DFT results

Calculations on a configurationally random alloy of HgSe0.238Te0.762 (#154) with hybrid DFT (HSE06) yield a calculated band gap including spin-orbit coupling of 1.02 eV, a calculated minimum vertical gap between the valence and conduction bands of 1.24 eV and a calculated bowing parameter b of the energy gap of 0.11 eV. Calculations on PbTc2O6 (#166) with DFT (r2SCAN) yield a magnitude of ms(Tc) with SOC of 0.73 μB. With r²SCAN+rVV10 with HSE06 band edges, we obtain for a Sb_{Te} center in InGeTe3 (#162) (at the allowed chemical potentials that minimize its formation energy) (remark: further charges may be stable) a formation energy at the VBM for charge state +3 of 0.24 eV, a formation energy at the VBM for charge state +2 of 0.52 eV, a formation energy at the VBM for charge state +1 of 0.59 eV, a formation energy at the VBM for charge state 0 of 1.11 eV and a formation energy at the VBM for charge state -1 of 1.50 eV. Calculations on largely disordered Al3Ni on top of ZrO2, with 2 interfacial O atoms per nm² with DFT (r2SCAN) (remark: a learned potential made the glass) yield a work function of the separated electrode of 4.312 eV and an ideal work of separation with unrelaxed surfaces of 2.951 J/m². Calculations on the (021) facet of RhVO4 (rhodium vanadate) (#63) with r²SCAN+U yield a surface energy γ of 1.42 J/m². Calculations on ilmenite-type zinc metastannate (#148) (T/K = 300) with DFT (r2SCAN) yield a cubic force at classical thermal amplitudes (% of harmonic) of 15, a four-phonon share of heat-carrying phonon scattering in per cent of 12 and a coherences' conductivity κC as a percentage of total lattice thermal conductivity of 5. With DFT (r2SCAN), we obtain for KBF4 (potassium tetrafluoroborate) (#198) a net spin moment of 0.00 μB/atom. With DFT (r2SCAN), we obtain for Ag6ZnIn (#123) an In quadrupolar coupling magnitude of 55.7 MHz and a highest nuclear quadrupole resonance frequency of indium of 9.28 MHz. With r²SCAN+rVV10 with HSE06 band edges, we obtain for an In_{i} center in Mg2In2Se5 (#164) (at the allowed chemical potentials that minimize its formation energy) a formation energy at the VBM for charge state +1 of 0.61 eV, a formation energy at the VBM for charge state 0 of 2.04 eV and a formation energy at the VBM for charge state -1 of 4.10 eV. Calculations on Mn2Co2NiRhAl2 (#115) with DFT (r2SCAN) yield a saturation magnetic polarisation Js of 1.09 T and a spin polarization at the Fermi level of 56 %. Calculations on CsLaCdO3 (P21/m) with DFT (r2SCAN) yield a Cd 4d orbital occupancy per atom of 9.9, a band center ε_4d − E_VBM of occupied Cd states of -6.82 eV, an O 2p orbital occupancy per atom of 5.0 and a band center ε_2p − E_VBM of occupied O states of -1.03 eV. With DFT (r2SCAN), we obtain for Zr3Fe4Si4 (#71) a shear elastic modulus of 96.1 GPa, a modulus of elasticity of 238 GPa, a lateral contraction ratio ν of 0.24, a ρ_calc of 6.24 g/cc, a B of 152 GPa and a universal anisotropic index of 0.23. With r²SCAN+rVV10 shifted to the HSE06 gap, we obtain for KLiPuSe3 (#63) an a-axis refractive index at 589 nm of 2.50, a refractive index nb at 589 nm of 2.55 and a refractive index at 589 nm for light polarized along c of 2.29. Calculations on glassy W-doped In2O3 (8 cation % W) with r²SCAN+rVV10 (remark: a learned potential made the glass) yield an average In Born effective charge Z* of 3.33 e, an average O Born effective charge Z* of -2.19 e and an average W Born effective charge Z* of 6.07 e. With r²SCAN+rVV10, we obtain for glassy silicon boron oxide (B/(Si+B) = 0.1) (remark: a learned potential made the glass) a vibrational specific heat (harmonic, T = 100 K) of 0.261 J g⁻¹ K⁻¹, a vibrational specific heat (harmonic, T = 150 K) of 0.410 J g⁻¹ K⁻¹, a vibrational specific heat (harmonic, T = 200 K) of 0.538 J g⁻¹ K⁻¹, a vibrational specific heat (harmonic, T = 250 K) of 0.647 J g⁻¹ K⁻¹, a vibrational specific heat (harmonic, T = 300 K) of 0.740 J g⁻¹ K⁻¹ and a vibrational specific heat (harmonic, T = 400 K) of 0.885 J g⁻¹ K⁻¹. With DFT (r2SCAN), we obtain for MgZrNi2 (#123) a Zr 4d orbital occupancy per atom of 3.3, a zirconium 4d band centre (filled states only, Fermi level at zero) of -2.73 eV, a Ni 3d orbital occupancy per atom of 8.9 and a nickel 3d band centre (filled states only, Fermi level at zero) of -2.06 eV.